Computed values

At the r2SCAN+rVV10 level, In2ZrS3 (P21/m) shows a vibrational entropy at 50 K of 45.0 J/(mol K), a vibrational entropy at 100 K of 98.4 J/(mol K), a vibrational entropy at 200 K of 178.8 J/(mol K), a vibrational entropy at 298 K of 233.4 J/(mol K), a vibrational entropy at 600 K of 334.8 J/(mol K) and a vibrational entropy at 1000 K of 410.4 J/(mol K).

At the r2SCAN level, MnAlSi (Pnma) shows a vibrational entropy at 50 K of 0.9 J/(mol K), a vibrational entropy at 100 K of 7.8 J/(mol K), a vibrational entropy at 200 K of 32.1 J/(mol K), a vibrational entropy at 298 K of 54.3 J/(mol K), a vibrational entropy at 600 K of 101.1 J/(mol K) and a vibrational entropy at 1000 K of 138.0 J/(mol K).